When Cu4 Mo1 Pt5 [P4/mmm, #123] is calculated with MACE-MPA-0 (machine-learned potential), the volume of the unit cell (10 atoms) is 142.1 Å³ and the volume per atom is 14.21 Å³. We ran r2SCAN+rVV10 on Cs1 Sc1 Se1 Te2 Zn1 [Cmcm, #63] and found that its volume of the unit cell is 743.3 Å³ and its number of atoms in the cell is 24. When Mg1 Pb3 S4 [R-3m, #166] is calculated with DFT (PBEsol), the volume of the unit cell (hexagonal axes) is 566.8 Å³, the number of atoms in the cell is 24 and the volume per atom is 23.62 Å³. When orthorhombic perovskite CaZrS<sub>3</sub> is calculated with r2SCANh, the volume of the unit cell (20 atoms) is 444.2 Å³. When In31 Ni1 S32 [Cm, #8] is calculated with r2SCAN meta-GGA, the volume of the unit cell (Z = 2) is 3124 Å³. We ran HSE06 hybrid DFT on Be1 Hg3 Se4 [I-42m, #121] and found that its volume of the unit cell (16 atoms) is 410.9 Å³. We ran TPSS on Ga1 Mn1 Ni2 [I4/mmm, #139] and found that its volume of the unit cell (Z = 2) is 94.09 Å³. We ran PET-MAD-S 1.6 (machine-learned potential) on SrCd2Sb2 [P-3m1] and found that its volume of the unit cell is 153.3 Å³ and its number of formula units Z is 1. We ran DFT (PBEsol) on Ge1 Ir1 Mn1 Mo1 [F-43m, #216] (remark: doubtful) and found that its volume of the unit cell (Z = 4) is 218.2 Å³. When K2BaGa4Si8Te24 [P422] is calculated with r2SCAN+rVV10, the volume of the unit cell (Z = 1) is 1406 Å³. When In2GaAlSe6 [R3] is calculated with DFT (PBEsol), the volume of the unit cell (hexagonal axes) is 692.3 Å³, the number of atoms in the cell is 30 and the volume per atom is 23.08 Å³. We ran DFT (PBEsol) on B2 Ir3 La1 [P6/mmm, #191] and found that its volume of the unit cell is 81.90 Å³, its number of atoms in the cell is 6 and its volume per atom is 13.65 Å³. We ran HSE06 hybrid DFT on Ti2Rh2GaAl [P-6m2] and found that its volume of the unit cell is 86.86 Å³ and its number of formula units Z is 1. We ran r2SCAN+rVV10 on CsRbAuTl2In4 [I4mm] and found that its volume of the unit cell is 575.3 Å³, its number of formula units Z is 2 and its volume per atom is 31.96 Å³. When Ca2 K2 Se6 U1 [C2/m, #12] is calculated with r2SCAN+rVV10, the volume of the unit cell is 681.6 Å³, the number of formula units Z is 2 and the volume per atom is 30.98 Å³. When B2 Ba1 Ga2 O7 [Cmcm, #63] is calculated with r2SCAN meta-GGA, the volume of the unit cell (48 atoms) is 593.8 Å³. When Ir1 Mo1 Nb14 [P4/mmm, #123] is calculated with r2SCAN meta-GGA, the volume of the unit cell is 279.8 Å³ and the number of atoms in the cell is 16. When Ca1 In1 La2 S1 [P4/mmm, #123] is calculated with r2SCAN meta-GGA, the volume of the unit cell is 162.2 Å³ and the number of formula units Z is 1. We ran PET-MAD-S 1.6 (machine-learned potential) on Au2 Bi1 Sr2 [P4/mbm, #127] and found that its volume of the unit cell is 287.2 Å³ and its number of formula units Z is 2. When N3 Nb1 Ti2 [Pmmm, #47] is calculated with PET-MAD-S 1.6 (machine-learned potential), the volume of the unit cell is 119.5 Å³ and the number of formula units Z is 2. When Al1 B1 N1 P1 [P-6m2, #187] is calculated with optB88-vdW, the volume of the unit cell is 60.16 Å³ and the number of atoms in the cell is 4. When GaBAsSb [R3m] is calculated with PBE+D3(BJ), the volume of the unit cell (hexagonal axes, 12 atoms) is 247.4 Å³. We ran r2SCAN+U on Cu2 Mo3 Ni2 O12 [C2/c, #15] and found that its volume of the unit cell (Z = 4) is 1018 Å³. We ran r2SCAN+U on Ba3 O12 U4 [C2/m, #12] and found that its volume of the unit cell (Z = 2) is 671.5 Å³ and its volume per atom is 17.67 Å³.